Rb3TcO4 (space group I-42m), +2% uniaxial strain along [100], other dimensions held; r2SCAN; energy relative to the unstrained cell 1.504 meV/atom; uniaxial stress, positive in tension 1.357 GPa
ordered Cd0.75Zn0.25O (space group Pm, no. 6), +3.6% [001]/[010] shear strain; optB88-vdW; energy relative to the unstrained cell 1.130 meV/atom; shear stress 0.666 GPa
Cd2HgZnSe4 (space group Cm), +0.8% biaxial strain in the (001) plane; PBEsol; energy relative to the unstrained cell 0.672 meV/atom; mean in-plane stress, positive in tension 0.501 GPa
V2SiO5 (space group I41/amd), -4.5% uniaxial strain along [001], other dimensions held; MACE-MPA-0 (machine-learned potential); energy relative to the unstrained cell 16.31 meV/atom; uniaxial stress, positive in tension -10.26 GPa
ordered Mg0.4Hg0.2Zn0.4Se (space group R3m, no. 160), uniaxial strain ∥ [11-20]: +2%; PBEsol; energy relative to the unstrained cell 1.576 meV/atom; uniaxial stress, positive in tension 1.002 GPa
ordered In0.25Ga0.5Al0.25Sb0.5As0.5 (space group Cm, no. 8), uniaxial strain ∥ [001]: -1%; SevenNet-0 (machine-learned potential); energy relative to the unstrained cell 0.456 meV/atom; uniaxial stress, positive in tension -0.514 GPa
CuInSSe (space group I212121), -2.25% uniaxial strain along [001]; r²SCAN+SOC; energy relative to the unstrained cell 1.523 meV/atom; uniaxial stress, positive in tension -0.922 GPa
LaAuGa6 (space group P4/mmm, no. 123), (100)-plane biaxial strain: -1%; PET-OMat-S (machine-learned potential); energy relative to the unstrained cell 1.111 meV/atom; mean in-plane stress, positive in tension -0.897 GPa
MoOs3 (space group Pmmn, no. 59), (100) biaxial strain, ε∥ = +1.5%, ε⊥ = 0; PET-OMAD-S (machine-learned potential); energy relative to the unstrained cell 16.42 meV/atom; mean in-plane stress, positive in tension 11.33 GPa
Fe5PdNi6 (space group Cmmm, no. 65), uniaxial strain ∥ [100]: -3%; MACE-MPA-0 (machine-learned potential); energy relative to the unstrained cell 3.955 meV/atom; uniaxial stress, positive in tension -3.371 GPa
α-quartz silica (space group P3221, no. 154), (0001)-plane biaxial strain: -2%; non-SCC DFTB (tight binding); energy relative to the unstrained cell 2.455 meV/atom; mean in-plane stress, positive in tension -1.670 GPa
rhombohedral arsenic, uniaxial strain ∥ [1-100]: +1%; PET-OMAD-S+D3(BJ) (machine-learned potential) (remark: doubtful: it relaxed to a cell whose proportions differ from the given one's by over 8%); energy relative to the unstrained cell 0.624 meV/atom; uniaxial stress, positive in tension 1.004 GPa
ordered Ga0.75Al0.25As0.5Sb0.5 (space group P3m1, no. 156), (11-20)-plane biaxial strain: -3%; PET-MAD-S 1.6 (machine-learned potential); energy relative to the unstrained cell 18.84 meV/atom; mean in-plane stress, positive in tension -4.006 GPa
CsCdTlCl6 (space group P312), -0.75% biaxial strain in the (0001) plane; rev-vdW-DF2; energy relative to the unstrained cell 0.327 meV/atom; mean in-plane stress, positive in tension -0.183 GPa
InAl2P3 (space group P3m1, no. 156), (0001)-plane biaxial strain: +0.5%; r2SCAN; energy relative to the unstrained cell 0.604 meV/atom; mean in-plane stress, positive in tension 0.888 GPa
titanium(III) sulfide (space group R-3, no. 148), uniaxial strain ∥ [11-20]: +1.5%; PET-OMAD-S (machine-learned potential); energy relative to the unstrained cell 1.321 meV/atom; uniaxial stress, positive in tension 1.692 GPa